DFT results

InGaS3 (P3m1) | r2SCAN+rVV10 | mean electron mass within the layers 0.18 mₑ